First-principles data

Mg₄Be₃ZnH₁₆ (Pm) by HSEsol -> total magnetic moment 0.00 μB per formula unit
PrMg₂Ni₉ (R3̄m) by DFT (r2SCAN) (remark: 4f moments left out) -> total magnetic moment 3.2 μB per formula unit
Zr₇NbPd₁₆Ga₈ (Fm3̄m) by DFT (r2SCAN) -> total magnetic moment 0.00 μB per formula unit
CeRhIn (P6̄2m) by DFT (PBE) -> total magnetic moment 0.00 μB per formula unit
CdHfRe₂Fe₂ (Pm) by AM05 (remark: another spin order may be lower) -> total magnetic moment 2.54 μB per formula unit
CoNi₂ (P3̄m1) by WC -> total magnetic moment 3.01 μB per formula unit
CsTi₂F₉ (Imma) by DFT (r2SCAN) -> total magnetic moment 0.00 μB per formula unit
YCo3Ni2 (Cmmm) by DFT (PBEsol) -> total magnetic moment 5.03 μB per formula unit
Pt₂IrO₆ (C2/m) by DFT (r2SCAN) -> total magnetic moment 0.00 μB per formula unit
Li6PdZn2 (R-3m) by DFT (r2SCAN) -> total magnetic moment 0.00 μB per formula unit
tetrahedrite Cu₁₂Sb₄S₁₃ by DFT (r2SCAN) -> total magnetic moment 1.97 μB per formula unit
CeMn₂Ge₂ (I4/mmm) by DFT (r2SCAN) -> total magnetic moment 0.00 μB per formula unit